First-principles data

6H-SiC(0001) contacted by pentamagnesium digallide
functional: r²SCAN
areal energy density of the interface: 1.28 J/m2

RhO2 on InGaAs2(001)
functional: r²SCAN
areal energy density of the interface: -1.95 J/m2

AlGaAs$_2$(110) contacted by zinc
functional: r²SCAN
areal energy density of the interface: 0.740 J/m2

Ni5Ga3 on 3C-SiC(110)
functional: r²SCAN
areal energy density of the interface: 2.08 J/m2

O-terminated diamond(110) contacted by Ta$_3$Sn
functional: r²SCAN
areal energy density of the interface: -3.35 J/m2

SrSi on Si(111), with segregated Ga
functional: r²SCAN
areal energy density of the interface: 0.39 J/m2

gallium phosphide (001) contacted by pentatitanium trisilicide
functional: r²SCAN
areal energy density of the interface: 0.264 J/m2

silicon(111) contacted by Lu$_3$Si$_5$
functional: r²SCAN
areal energy density of the interface: 0.314 J/m2

V3Si on Si(111), with segregated Cl
functional: r²SCAN
areal energy density of the interface: 0.43 J/m2

Mg2Er on 4H-SiC(0001)
functional: r²SCAN
areal energy density of the interface: 0.90 J/m2

SiGe(001) contacted by scandium monosilicide
functional: r²SCAN
areal energy density of the interface: 1.16 J/m2

silicon(001) contacted by titanium disilicide, with N segregated at the interface
functional: r²SCAN
areal energy density of the interface: 1.24 J/m2

gallium antimonide (110) contacted by ScGa
functional: r²SCAN
areal energy density of the interface: 0.59 J/m2

indium phosphide (110) contacted by titanium silicon carbide
functional: r²SCAN
areal energy density of the interface: -0.69 J/m2

gallium antimonide (001) contacted by ZrGa
functional: r²SCAN
areal energy density of the interface: 0.71 J/m2

germanium(111) contacted by RuSb
functional: r²SCAN
areal energy density of the interface: 0.37 J/m2

AlGaAs$_2$(001) contacted by scandium dihydride
functional: r²SCAN
areal energy density of the interface: -0.01 J/m2

silicon(110) contacted by Rh$_2$Sb
functional: r²SCAN
areal energy density of the interface: -1.09 J/m2

O-terminated diamond(111) contacted by HfRh
functional: r²SCAN
areal energy density of the interface: -7.09 J/m2

Ir2Si on Si(111), with segregated La
functional: r²SCAN
areal energy density of the interface: -1.01 J/m2

Y3Ge5 on GaAs(001)
functional: r²SCAN
areal energy density of the interface: -0.24 J/m2

InGaAs$_2$(001) contacted by iridium
functional: r²SCAN
areal energy density of the interface: 1.10 J/m2

SiGe(001) contacted by NbPd$_3$
functional: r²SCAN
areal energy density of the interface: -0.12 J/m2

SrGe on GaAs(110)
functional: r²SCAN
areal energy density of the interface: 0.06 J/m2